First-principles data

With r2SCAN meta-GGA, we obtain for Pd14VMg [P4/mmm] a plasma frequency of 4.05 eV, a v_F,rms of 3.04 ×10⁵ m/s, a ρλ of 11.2 ×10⁻¹⁶ Ω m², an ω_p,min of 3.57 eV, a largest principal plasma frequency of 4.28 eV and a resistivity × MFP along the best axis of 10.1 ×10⁻¹⁶ Ω m². With r2SCAN meta-GGA, we obtain for Zr4NiCu [I422] a ΔH_f of -0.2 eV atom⁻¹. Calculations on MgGeN2 [I-42d] (P = 6 GPa) with r2SCAN meta-GGA yield a lowest zone-center optical phonon frequency (negative if imaginary) of 261.2 cm⁻¹, an isotropic average of the lattice thermal conductivity tensor at 300 K of 74.66 W/mK, a basal-plane (⊥ c) lattice thermal conductivity at T = 300 K of 73.05 W/mK, a c-axis component of the lattice thermal conductivity tensor at 300 K of 77.89 W/mK and a directionally averaged lattice thermal conductivity at 300 K without isotope scattering of 84.33 W/mK. With r2SCAN meta-GGA, we obtain for ZrNbWAl9 [Fmm2] a DOS within ~0.4 eV of E_F of 0.181 states/eV per atom. Calculations on the (0001) surface of CaCu3 [R-3m] with r2SCAN meta-GGA yield a surface formation energy of 0.9 J/m^2. With DFT (PBEsol), we obtain for Cd3Ti5 [Cmmm] a DOS within ~0.2 eV of E_F of 1.241 states/eV per atom, a G_VRH of 46.07 GPa, a Young's modulus E in the Hill approximation of 121.2 GPa, a ν_H of 0.315, a longitudinal acoustic velocity (polycrystalline average) of 5.004 km s⁻¹ and a polycrystalline shear wave velocity of 2.598 km s⁻¹. With r2SCAN meta-GGA, we obtain for SnFeHf10Sb4 [I422] a Fe-projected spin moment magnitude from a calculation with spin-orbit coupling of 2.58 Bohr magnetons. Calculations on La4GeBiN [Cmcm] with r2SCAN+rVV10 yield a compression modulus of 64 GPa. With GW (G0W0 from HSE06), we obtain for HgZn2MgSe4 [I-4] a calculated bandgap energy of 2.3 eV. Calculations on Ga9Ni2Sr [P6/mmm] with r2SCAN meta-GGA yield an imaginary part of the interband dielectric function at 3 eV of 15 and an imaginary part of the interband dielectric function at 5 eV of 6.9. Calculations on N replacing O (N_O) in HfMg2O4 [C2/m] (most favourable growth environment for this defect, position 4i, (x, y, z) = (0.45, 0, 0.21)) with r2SCAN with HSE06 band edges yield a formation energy with the Fermi level at midgap of 1.69 eV. Calculations on La3Ni4Zn2 [C2/m] with r2SCAN meta-GGA yield a rigidity modulus of 24.2 GPa, an elastic modulus of 66.1 GPa, a Poisson's ratio σ of 0.37, a ρ of 7.47 g/cm3, a bulk modulus B of 81.5 GPa and a universal anisotropy factor A_U of 0.61. With r2SCAN meta-GGA, we obtain for Al2Pt7Ca3 [R-3m] a N(E_F) including spin-orbit coupling of 0.40 per eV per atom and a cohesion energy calculated with SO coupling of 5.16 eV atom⁻¹. Calculations on Cd replacing Ag (Cd_Ag) (site 1 of 2) in SnAg2BaSe3Te [P1] (1-in-8 replacement) with MACE-MPA-0 (machine-learned potential) yield an energy of substitution of -0.3 eV. With PET-OMat-S (machine-learned potential), we obtain for Cu2InAlS2Se2 [C2] a lowest zone-center optical phonon frequency (negative if imaginary) of 55.26 cm⁻¹. Calculations on hole-type charge carriers in CdAg2SiTe3Se [Cm] with HSE06+SOC yield a thermopower at 900 K for a doping level of 1e+18 cm⁻³ of 651 uV/K, a thermopower at 900 K for a doping level of 1e+19 cm⁻³ of 467 uV/K, a thermopower at 900 K for a doping level of 1e+20 cm⁻³ of 281 uV/K and a thermopower at 900 K for a doping level of 1e+21 cm⁻³ of 125 uV/K. With HSE06 hybrid DFT, we obtain for Cl replacing O (Cl_O) in apatite-type V3Sr5O12F (Wyck. 12i, x/a = 0.09, y/b = 0.34, z/c = 0.57) a (0/+) donor level above the valence band of 3.31 eV and a donor ionization energy (0/+) of 2.36 eV. Calculations on 1L-antimonene supported on CoSi2(111) with r2SCAN+rVV10 with HSE06 band edges (remark: this method failed a lab check: a barrier's change between two contacts, against spectra) yield an n-type Schottky barrier height of 1.052 eV and a p-type Schottky barrier height of 0.418 eV. With r2SCAN+rVV10, we obtain for Cs2LiYBr6 [R-3m] a mean atomic volume of 33 A^3/atom. Calculations on SrBa2F8 [C2/m] with r2SCAN+SOC yield a MCA constant of 0.037 MJ/m³ and a magneto-crystalline anisotropy energy E_MCA of 0.010 meV per magnetic atom. With DFT (PBEsol), we obtain for PdSrTe [P-6m2] (remark: doubtful) a phonon-limited basal-plane resistivity at 300 K of 64.60 μΩ·cm, a phonon-limited electrical resistivity ρ_c at 300 K of 89.13 μΩ·cm, an electron-phonon coupling strength λ of 0.148 and an average distance an electron travels between collisions at 300 K of 12.78 nm. Calculations on C17H13N3OS [P21/m] with r2SCAN+rVV10 yield a S quadrupolar coupling constant C_Q (absolute value) of 30.5 MHz and a highest zero-field quadrupole resonance frequency of the S nuclei of 16.9 MHz. With r2SCAN meta-GGA, we obtain for Rb2SrV4O12 [P4/nbm] a rubidium 4p occupation number per atom of 6.0, a Rb 4p-band center vs. VBM (occupied states) of -8.39 eV, a vanadium 3d occupation number per atom of 3.0, a V 3d-band center vs. VBM (occupied states) of -3.03 eV, an oxygen 2p occupation number per atom of 4.8 and an O 2p-band center vs. VBM (occupied states) of -2.00 eV. With DFT (PBEsol), we obtain for AlNaAsH [P63mc] a mean atomic volume of 18 A^3/atom. Calculations on olivine Mn2GeS4 (010) (terminated by S over Mn, from the bulk band edges) with r2SCAN meta-GGA yield a surface EA of 4.5 eV. Calculations on Al on Hf's site in Sr2Hf3O8 [C2/m] (site 4h at 0 0.26 0.5) with r2SCAN with HSE06 band edges (remark: further charges may be stable) yield an acceptor ionization energy (−/0) of 1.33 eV and a (−/0) acceptor level below the conduction band of 4.62 eV. Calculations on AgThPO [P4/nmm] with r2SCAN+SOC yield a SOC-induced valence-band spin splitting of 0.00 meV, a k-linear spin-splitting coefficient of the valence band of 0.00 eV Å, a conduction-band spin splitting of 0.00 meV and a conduction-band spin-splitting constant α of 0.00 eV Å. Calculations on ZnCuSr2O4 [P4/mmm] with DFT (PBEsol) yield a lowest zone-center optical phonon frequency (negative if imaginary) of 59.18 cm⁻¹. With r2SCAN+rVV10, we obtain for C15H10Cl2O [P-1] a mean atomic volume of 11 A^3/atom. With r2SCAN+rVV10 shifted to the HSE06 gap, we obtain for Sr8BaAs6 [R-3] a long-wavelength refractive index of 2.75, an electronic part of the relative permittivity (ε_el) of 7.55, a n at 589 nm of 3.62, a static electronic birefringence of 0.023, a birefringence at 589 nm of 0.477 and a photon energy hν at the 1 per micron onset of direct absorption of 1.74 eV. Calculations on Nb10CoRh [C2/m] (+1.5% biaxial strain in the (100) plane) with PET-OMat-S (machine-learned potential) (remark: without LO-TO splitting) yield a highest optical phonon frequency at Γ of 236 cm⁻¹. With r2SCAN+rVV10, we obtain for Ga2ZnGeN4 (103) [I-42m] a surface formation energy of 2.6 J/m^2.